Calculated properties

Within r2SCAN+rVV10, TaAgSb2S6 (Pmc21, orthorhombic) is found to have a cell volume of 461.2 Å³ and a number of formula units Z of 2.
In4Rh5Y (P4/mmm, tetragonal) was studied in r²SCAN, where its cell volume equals 171.1 Å³ and its number of formula units Z equals 1.
Within DFT-LDA, Ga3BN3P (P3m1, trigonal) is found to have a cell volume of 90.21 Å³ and a number of atoms in the cell of 8.
Within r²SCAN, Sn18MoHf36P17 (P-3m1, trigonal) is found to have a cell volume (Z = 1) of 1487 Å³.